First-principles data

Within PBE, hcp zirconium (Zr) is found to have a lowest optical-branch frequency at the BZ center (negative for an imaginary mode) of 76.23 1/cm, a mean linear expansion coefficient α at room temperature of 6.487 ×10⁻⁶ K⁻¹, a thermodynamic Grüneisen parameter γ_th at room temperature of 1.030, a C_p at room temperature of 25.09 J/(mol K) and an entropy S at T = 298.15 K of 41.06 J/(mol K). Experimentally, it has a linear thermal expansion coefficient of 5.8 10⁻⁶/K (α (hexagonal)), a Grüneisen parameter of 0.82 (298 K), a heat capacity of 25.4 J/(mol K) (α (hexagonal)) and a standard entropy of 39 J/(mol K) (hexagonal). CaZn₅ [#191] was studied in PET-OMAD-S (machine-learned potential), where its lowest optical-branch frequency at the BZ center (negative for an imaginary mode) equals 79.15 1/cm, its mean linear expansion coefficient α at room temperature equals 22.89 ×10⁻⁶ K⁻¹, its α_⊥c(300 K) equals 30.96 ×10⁻⁶ K⁻¹, its α_c at room temperature equals 6.739 ×10⁻⁶ K⁻¹, its thermodynamic Grüneisen parameter γ_th at room temperature equals 2.006 and its C_p at room temperature equals 149.58 J/(mol K). Within PBEsol, Hf2Cd [I4/mmm] is found to have a lowest optical-branch frequency at the BZ center (negative for an imaginary mode) of 88.78 1/cm, a mean linear expansion coefficient α at room temperature of 9.310 ×10⁻⁶ K⁻¹, an α_⊥c(300 K) of 12.31 ×10⁻⁶ K⁻¹, an α_c at room temperature of 3.303 ×10⁻⁶ K⁻¹, a thermodynamic Grüneisen parameter γ_th at room temperature of 1.404 and a C_p at room temperature of 75.33 J/(mol K). Within PET-OMAD-S (machine-learned potential), LiAg₂Si [#225] is found to have a lowest optical-branch frequency at the BZ center (negative for an imaginary mode) of 99.02 1/cm, a mean linear expansion coefficient α at room temperature of 22.67 ×10⁻⁶ K⁻¹, a thermodynamic Grüneisen parameter γ_th at room temperature of 2.319, a C_p at room temperature of 95.76 J/(mol K) and an entropy S at T = 298.15 K of 139.04 J/(mol K). thallium bismuth telluride (TlBiTe₂) [#166] was studied in PET-OMAD-S (machine-learned potential), where its lowest optical-branch frequency at the BZ center (negative for an imaginary mode) equals 48.61 1/cm, its mean linear expansion coefficient α at room temperature equals 19.20 ×10⁻⁶ K⁻¹, its thermodynamic Grüneisen parameter γ_th at room temperature equals 1.460, its C_p at room temperature equals 101.20 J/(mol K) and its entropy S at T = 298.15 K equals 220.12 J/(mol K). Within PBEsol, ScAg₂Al [#225] is found to have a lowest optical-branch frequency at the BZ center (negative for an imaginary mode) of 98.64 1/cm, a mean linear expansion coefficient α at room temperature of 14.70 ×10⁻⁶ K⁻¹, a thermodynamic Grüneisen parameter γ_th at room temperature of 2.057, a C_p at room temperature of 98.24 J/(mol K) and an entropy S at T = 298.15 K of 150.04 J/(mol K). In₂GaAlAs₄ [#111] was studied in PBEsol, where its lowest optical-branch frequency at the BZ center (negative for an imaginary mode) equals 49.29 1/cm, its mean linear expansion coefficient α at room temperature equals 4.501 ×10⁻⁶ K⁻¹, its thermodynamic Grüneisen parameter γ_th at room temperature equals 0.555, its C_p at room temperature equals 186.56 J/(mol K) and its entropy S at T = 298.15 K equals 280.96 J/(mol K). K2PdC2 [P-3m1] was studied in PBEsol, where its lowest optical-branch frequency at the BZ center (negative for an imaginary mode) equals 52.68 1/cm, its mean linear expansion coefficient α at room temperature equals 21.14 ×10⁻⁶ K⁻¹, its α_⊥c(300 K) equals 36.18 ×10⁻⁶ K⁻¹, its α_c at room temperature equals -8.933 ×10⁻⁶ K⁻¹, its thermodynamic Grüneisen parameter γ_th at room temperature equals 1.164 and its C_p at room temperature equals 106.90 J/(mol K). Within PET-OMAD-S (machine-learned potential), MgZn₂SSe₂ [#119] is found to have a lowest optical-branch frequency at the BZ center (negative for an imaginary mode) of 60.30 1/cm, a mean linear expansion coefficient α at room temperature of 6.597 ×10⁻⁶ K⁻¹, a thermodynamic Grüneisen parameter γ_th at room temperature of 0.691, a C_p at room temperature of 139.20 J/(mol K) and an entropy S at T = 298.15 K of 200.22 J/(mol K). Within PBEsol, A15 Nb₃Ir is found to have a lowest optical-branch frequency at the BZ center (negative for an imaginary mode) of 109.9 1/cm, a mean linear expansion coefficient α at room temperature of 5.421 ×10⁻⁶ K⁻¹, a thermodynamic Grüneisen parameter γ_th at room temperature of 1.634, a C_p at room temperature of 97.04 J/(mol K) and an entropy S at T = 298.15 K of 132.72 J/(mol K). LiRhAl2 [Fm-3m] was studied in PET-OMAD-S (machine-learned potential), where its lowest optical-branch frequency at the BZ center (negative for an imaginary mode) equals 209.9 1/cm, its mean linear expansion coefficient α at room temperature equals 12.36 ×10⁻⁶ K⁻¹, its thermodynamic Grüneisen parameter γ_th at room temperature equals 1.613, its C_p at room temperature equals 87.36 J/(mol K) and its entropy S at T = 298.15 K equals 94.44 J/(mol K). Within PET-OMAD-S (machine-learned potential), InBP₂ [#156] is found to have a lowest optical-branch frequency at the BZ center (negative for an imaginary mode) of 94.91 1/cm, a mean linear expansion coefficient α at room temperature of 4.677 ×10⁻⁶ K⁻¹, an α_⊥c(300 K) of 4.726 ×10⁻⁶ K⁻¹, an α_c at room temperature of 4.580 ×10⁻⁶ K⁻¹, a thermodynamic Grüneisen parameter γ_th at room temperature of 0.624 and a C_p at room temperature of 81.04 J/(mol K). Within PET-OMAD-S (machine-learned potential), GaAlSb2 [P-4m2] is found to have a lowest optical-branch frequency at the BZ center (negative for an imaginary mode) of 51.75 1/cm, a mean linear expansion coefficient α at room temperature of 5.460 ×10⁻⁶ K⁻¹, a thermodynamic Grüneisen parameter γ_th at room temperature of 0.586, a C_p at room temperature of 93.48 J/(mol K) and an entropy S at T = 298.15 K of 144.16 J/(mol K). KSnAs [#186] was studied in PBEsol, where its lowest optical-branch frequency at the BZ center (negative for an imaginary mode) equals 33.91 1/cm, its mean linear expansion coefficient α at room temperature equals 17.43 ×10⁻⁶ K⁻¹, its α_⊥c(300 K) equals 10.62 ×10⁻⁶ K⁻¹, its α_c at room temperature equals 31.06 ×10⁻⁶ K⁻¹, its thermodynamic Grüneisen parameter γ_th at room temperature equals 1.108 and its C_p at room temperature equals 73.74 J/(mol K). Within PET-OMAD-S (machine-learned potential), hcp Re [P63/mmc] (at 2 GPa) is found to have a lowest optical-branch frequency at the BZ center (negative for an imaginary mode) of 114.8 1/cm, a mean linear expansion coefficient α at room temperature of 7.769 ×10⁻⁶ K⁻¹, an α_⊥c(300 K) of 4.995 ×10⁻⁶ K⁻¹, an α_c at room temperature of 13.32 ×10⁻⁶ K⁻¹, a thermodynamic Grüneisen parameter γ_th at room temperature of 2.832 and a C_p at room temperature of 24.55 J/(mol K). As measured, Re (P63/mmc) at ambient pressure has a linear thermal expansion coefficient of 6.25 10⁻⁶/K (along c, 293 to 1200 K) and a Grüneisen parameter of 2.44. As measured, Re (hcp (A3), P63/mmc) at ambient pressure has a linear thermal expansion coefficient of 6.7 10⁻⁶/K (in the basal plane, 293 to 773 K). As measured, Re (hcp, P63/mmc) at ambient pressure has a heat capacity of 25.5 J/(mol K) (298 K). As measured, Re (hexagonal, P63/mmc) at ambient pressure has a linear thermal expansion coefficient of 6.6 10⁻⁶/K. A15 V3Au [Pm-3n] was studied in PET-OMAD-S (machine-learned potential), where its lowest optical-branch frequency at the BZ center (negative for an imaginary mode) equals 85.77 1/cm, its mean linear expansion coefficient α at room temperature equals 8.748 ×10⁻⁶ K⁻¹, its thermodynamic Grüneisen parameter γ_th at room temperature equals 1.836, its C_p at room temperature equals 94.64 J/(mol K) and its entropy S at T = 298.15 K equals 123.64 J/(mol K).